Calculated properties

With HSE06 with spin–orbit coupling, we obtain for electrons in AgScSeS [R3m] an absolute Seebeck coefficient S(T = 600 K) at doping level N = 1e+18 cm⁻³ of -682 uV/K, an absolute Seebeck coefficient S(T = 600 K) at doping level N = 1e+19 cm⁻³ of -484 uV/K, an absolute Seebeck coefficient S(T = 600 K) at doping level N = 1e+20 cm⁻³ of -288 uV/K and an absolute Seebeck coefficient S(T = 600 K) at doping level N = 1e+21 cm⁻³ of -115 uV/K.